At the a photovoltaic cell's simulation (drift-diffusion, with HSE06's gap and AMSET on r2SCAN's bands) level, BaCdPF (P4/nmm, no. 129) (light: 620, lifetime: 1, gap: HSE06, bands: semilocal) shows a PCE under a 620 nm laser of 3.6 %, an open-circuit voltage (V<sub>OC</sub>) at a laser wavelength of 620 nm of 1.19 V, a short-circuit current per unit incident power under 620 nm laser illumination of 72 mA/W and a FF under 620 nm laser irradiation of 43 %.